First-principles data

crystal; symmetry; functional; result
Sn2RuCoLa6; I4/mmm; r2SCAN meta-GGA; unit cell volume (Z = 2) 613.2 Å³
lead carbodiimide; P63/mmc; DFT (PBEsol); "unit cell volume 136.7 Å³; number of formula units Z 2"
sodium lanthanum titanate; Pmn21; r2SCAN meta-GGA; "volume of the conventional unit cell (Z = 2) 230.6 Å³; volume per atom 11.53 Å³"
GaAg3Ba4; Pmm2; r2SCAN meta-GGA; volume of the conventional unit cell (8 atoms) 289.5 Å³
AlNiMnNb; F-43m; DFT-LDA; "conventional cell volume (16 atoms) 202.2 Å³; volume per atom 12.64 Å³"
MnNpB4; Pbam; r2SCAN meta-GGA; "volume of the conventional unit cell 238.6 Å³; number of atoms in the cell 24; volume per atom 9.940 Å³"
Hg4CdS2Te3; Cm; Stillinger-Weber (force field); volume of the conventional unit cell (20 atoms) 599.5 Å³
SnZr4Se8; R-3m; r2SCAN+rVV10; "conventional cell volume (hexagonal axes) 1027 Å³; number of formula units Z 3"
Sr4IrZn; C2/c; r2SCAN meta-GGA; unit-cell volume (24 atoms) 843.6 Å³
PtCoZr2Si2; C2/m; HSE06 hybrid DFT; "unit cell volume 184.9 Å³; number of formula units Z 2"
lanthanum oxytelluride; I4/mmm; r2SCAN meta-GGA; "cell volume V 224.4 Å³; number of formula units Z 2"
Mg17Ca2; R-3m; DFT (PBEsol); conventional cell volume (hexagonal axes, 57 atoms) 1407 Å³
ZnBaAsF; P4/nmm; r2SCAN meta-GGA; "unit cell volume 171.2 Å³; number of atoms in the cell 8"
Y4O5; P-3m1; r2SCAN meta-GGA; unit cell volume (63 atoms) 955.7 Å³
SrHfBi2Sb4; P4/mmm; DFT (PBEsol); "cell volume 217.3 Å³; number of formula units Z 1"
infinite-layer SrCuO2; P4/mmm; LDA+U; "cell volume 50.17 Å³; number of atoms in the cell 4"
AlAsSiS; P3m1; DFT-LDA; "unit cell volume 86.88 Å³; number of formula units Z 1; volume per atom 21.72 Å³"
Cs7Mg6F19; C2/m; r2SCAN meta-GGA; "cell volume V 1092 Å³; number of formula units Z 2"
B1 titanium(IV) carbide; -; DFT-LDA; unit cell volume (Z = 4) 77.58 Å³
Hf2TaW2C5; I4/mmm; r2SCAN meta-GGA; "unit-cell volume 225.2 Å³; number of atoms in the cell 20; volume per atom 11.26 Å³"
NiPdPt2Si4; Pm; DFT (PBE); "unit cell volume 116.9 Å³; number of atoms in the cell 8"
Ga2MnAc3O9; C2/m; r2SCAN+U; cell volume V (Z = 2) 372.3 Å³
Be2Cd3STe4; Cm; r2SCAN meta-GGA; unit cell volume (Z = 2) 552.6 Å³
MnFePd3Ni3; Amm2; PET-OMat-S (machine-learned potential); "unit cell volume 209.6 Å³; number of formula units Z 2"